Computed values

Q: What does DFT (r2SCAN) give for a disordered solid solution of Ru$_{0.25}$Co$_{0.75}$Si (P2$_{1}$3)?
A: The mean nearest-neighbour Ru–Ru distance is 2.82 Å, the mean nearest-neighbor Ru–Co bond distance is 2.77 Å, the mean nearest-neighbor Ru–Si bond distance is 2.45 Å, the mean nearest-neighbour Co–Co distance is 2.73 Å and the mean nearest-neighbor Co–Si bond distance is 2.39 Å.

Task: estimate the DFT (r2SCAN) result for BaPdIn (C2/m).
Answer: density of states at the Fermi energy 0.56 per eV per atom

Task: estimate the DFT (r2SCAN) result for AgTiF$_{5}$ (C2/c).
Answer: average Bader charge of Ag 0.88 e, average Bader charge of Ti 2.53 e and average Bader charge of F -0.68 e

Q: What does r2SCAN+rVV10 shifted to the HSE06 gap give for HgInGaSe$_{4}$ (I$\bar{4}$)?
A: The RI at 589 nm (polarization ⊥ c) is 3.12 and the refractive index at 589 nm for light polarized along c is 3.05.

Task: estimate the hybrid DFT (HSE06) result for CaIrF$_{6}$ (R$\bar{3}$).
Answer: electronic dielectric constant 2.28, refractive index 1.51, double refraction 0.018, electronic zero-frequency reflectivity R(0) 0.041 and clamped-ion polarisability 8.54 Å³ per formula unit

Q: What does r2SCAN+U give for BaMo$_{6}$O$_{10}$ (Pnma)?
A: The theoretical energy band gap is 1.16 eV.

Q: What does r2SCAN+rVV10 give for C$_{4}$H$_{4}$CuN$_{3}$O$_{3}$ (Pnma) (remark: without LO-TO splitting)?
A: The top zone-centre optical mode is 3225 cm^-1.

Task: estimate the DFT (r2SCAN) result for Nd2Hf2O7 (Fd-3m) (remark: 4f moments left out).
Answer: magnetic moment 0.00 μB/atom

Q: What does HISS give for Ba$_{6}$Sn$_{2}$PbGe$_{3}$ (C2)?
A: The theoretical energy band gap is 0.00 eV.

Task: estimate the DFT (r2SCAN) result for Hf$_{5}$Rh$_{6}$Au (Immm).
Answer: average Bader charge of Hf 1.71 e, average Bader charge of Rh -1.29 e and average Bader charge of Au -0.80 e

Task: estimate the DFT (LDA) result for LiPdH (P4/mmm).
Answer: DOS within ~0.2 eV of E$_{F}$ 0.143 states/eV per atom

Task: estimate the DFT (r2SCAN) result for Mg$_{2}$Ni$_{3}$Ge$_{2}$ (R3m).
Answer: volume-normalized absorption cross section of a small nanosphere in water (400–700 nm) 22 μm²/μm³ and volume-normalized absorption cross section of a small nanosphere in water (700–1350 nm) 7.1 μm²/μm³

Task: estimate the DFT-PBEsol result for the (1 0 0) surface of Cu$_{2}$SiS$_{3}$ (Cmc2$_{1}$) (thickness t = 5.4 Å).
Answer: surface energy σ 0.32 J/m²

Q: What does r2SCAN+rVV10 give for In$_{4}$Sn$_{4}$Bi$_{3}$ (P$\bar{1}$)?
A: The 5s orbital population per In atom (occupied states) is 1.3, the In 5s-band center vs. E$_{F}$ (occupied states) is -4.99 eV, the 5p orbital population per In atom (occupied states) is 1.8, the In 5p-band center vs. E$_{F}$ (occupied states) is -3.68 eV, the 5s orbital population per Sn atom (occupied states) is 1.5 and the Sn 5s-band center vs. E$_{F}$ (occupied states) is -6.84 eV.

Q: What does r2SCAN+rVV10 with HSE06 band edges give for Zn on the Te site in Mg$_{2}$ZnTe$_{3}$ (Cc) (Wyckoff site 4a, x = 0.38, y = 0.08, z = 0.14)?
A: The full width at half maximum of the emission band at 300 K for electron capture at charge +1 is 0.46 eV.

Task: estimate the DFT (r2SCAN) result for Ca$_{2}$MgPd$_{3}$Si$_{4}$ (P$\bar{4}$m2).
Answer: formation enthalpy -0.64 eV/atom